{"compound": "KFeOS", "space_group": "Cmcm", "method": "DFT (r2SCAN)", "conventional cell volume [Å³]": 306.9, "number of formula units Z": 4}
{"compound": "ZrLaBr2", "space_group": "R3m", "method": "PBE+D3(BJ)", "unit cell volume (hexagonal axes) [Å³]": 345.9, "number of atoms in the cell": 12, "volume per atom [Å³]": 28.82}
{"compound": "Yb2Tl", "space_group": "Pnma", "method": "DFT (r2SCAN)", "cell volume V [Å³]": 352.7, "number of formula units Z": 4, "volume per atom [Å³]": 29.39}
{"compound": "La3Sb2S", "space_group": "Fddd", "method": "r2SCAN+rVV10", "unit cell volume (Z = 16) [Å³]": 3026, "volume per atom [Å³]": 31.52}
{"compound": "Hf2Si", "space_group": "I4/mcm", "method": "MACE-MPA-0 (machine-learned potential)", "unit cell volume (12 atoms) [Å³]": 223.9}
{"compound": "Pb3(BO3)2", "space_group": "P-1", "method": "r2SCAN+rVV10", "unit-cell volume (Z = 2) [Å³]": 315.5}
{"compound": "CoTi4Sb2", "space_group": "I4/mcm", "method": "r2SCAN+rVV10", "unit cell volume [Å³]": 509.6, "number of atoms in the cell": 28}
{"compound": "Zr2Mn3Co3Ir2", "space_group": "R-3m", "method": "DFT (r2SCAN)", "conventional cell volume (hexagonal axes, Z = 3) [Å³]": 437.4, "volume per atom [Å³]": 14.58}
{"compound": "cubic BAs", "method": "mBEEF", "conventional cell volume (Z = 4) [Å³]": 108.7, "volume per atom [Å³]": 13.59}
{"compound": "Be2B2C", "space_group": "R-3m", "method": "DFT (r2SCAN)", "conventional cell volume (hexagonal axes) [Å³]": 99.00, "number of formula units Z": 3}
{"compound": "PdSrH2", "space_group": "P4/mmm", "method": "DFT (r2SCAN)", "unit cell volume [Å³]": 54.56, "number of atoms in the cell": 4}
{"compound": "Co2PdNi4", "space_group": "R3m", "method": "SevenNet-l3i5 (machine-learned potential)", "conventional cell volume (hexagonal axes, Z = 3) [Å³]": 242.0}
{"compound": "Cu2LaSrGe12", "space_group": "I4/mmm", "method": "DFT (r2SCAN)", "unit cell volume [Å³]": 657.9, "number of formula units Z": 2}
{"compound": "Cd2PdIn", "space_group": "F-43m", "method": "WC", "unit cell volume (16 atoms) [Å³]": 298.1, "volume per atom [Å³]": 18.63}
{"compound": "BiLuC3N6", "space_group": "R3", "method": "PET-OMat-S (machine-learned potential)", "unit cell volume (hexagonal axes, Z = 3) [Å³]": 547.9}
{"compound": "InAsS4", "space_group": "I-4", "method": "r2SCAN+rVV10", "unit cell volume (12 atoms) [Å³]": 303.5, "volume per atom [Å³]": 25.29}
{"compound": "Nb3TiZr4Ge4", "space_group": "I-42m", "method": "r2SCAN+SOC", "cell volume V (24 atoms) [Å³]": 444.7, "volume per atom [Å³]": 18.53}
{"compound": "Ti2ZrC", "space_group": "P-3m1", "method": "DFT (r2SCAN)", "unit cell volume [Å³]": 62.84, "number of formula units Z": 1, "volume per atom [Å³]": 15.71}
{"compound": "LiTi2S4", "space_group": "P-3m1", "method": "DFT (r2SCAN)", "unit cell volume [Å³]": 248.4, "number of atoms in the cell": 14, "volume per atom [Å³]": 17.74}
{"compound": "SnAu6Ag2", "space_group": "Immm", "method": "PET-OMAD-S (machine-learned potential)", "volume of the conventional unit cell (18 atoms) [Å³]": 315.1, "volume per atom [Å³]": 17.51}
{"compound": "GaAgSi2As4", "space_group": "I-4", "method": "r2SCAN+rVV10", "volume of the conventional unit cell [Å³]": 353.3, "number of atoms in the cell": 16, "volume per atom [Å³]": 22.08}
{"compound": "Ta2BCl2", "space_group": "P-3m1", "method": "r2SCAN+rVV10", "unit-cell volume (5 atoms) [Å³]": 85.65, "volume per atom [Å³]": 17.13}
{"compound": "GaSc5As6", "space_group": "P4/mmm", "method": "DFT (r2SCAN)", "conventional cell volume [Å³]": 247.1, "number of atoms in the cell": 12}
{"compound": "La2GeBr2", "space_group": "P-3m1", "method": "r2SCAN+rVV10", "volume of the unit cell [Å³]": 166.4, "number of formula units Z": 1}
{"compound": "BiNi2Y2Sb", "space_group": "Cm", "method": "DFT (r2SCAN)", "conventional cell volume [Å³]": 521.8, "number of atoms in the cell": 24}
{"compound": "CeCu2Si2", "space_group": "I4/mmm", "method": "DFT (r2SCAN)", "unit-cell volume (Z = 2) [Å³]": 161.3}
{"compound": "scheelite-type VScO4", "space_group": "I41/a", "method": "DFT-PBEsol", "unit cell volume [Å³]": 246.8, "number of formula units Z": 4}
{"compound": "Ir2Ta2La", "space_group": "I4/mmm", "method": "TM", "unit cell volume [Å³]": 209.2, "number of atoms in the cell": 10}
{"compound": "Ni2Bi4O9", "space_group": "P21/c", "method": "r2SCAN+U", "unit cell volume (60 atoms) [Å³]": 773.4, "volume per atom [Å³]": 12.89}
{"compound": "Zn2Au2Ba", "space_group": "I4/mmm", "method": "r2SCAN+SOC", "conventional cell volume [Å³]": 226.5, "number of atoms in the cell": 10, "volume per atom [Å³]": 22.65}
{"compound": "ZnMg3O4", "space_group": "R-3m", "method": "rigid-ion Morse (force field)", "unit cell volume (hexagonal axes) [Å³]": 225.7, "number of formula units Z": 3}
{"compound": "Be2Si3CN4", "space_group": "P21", "method": "hybrid DFT (HSE06)", "unit cell volume [Å³]": 521.4, "number of atoms in the cell": 60}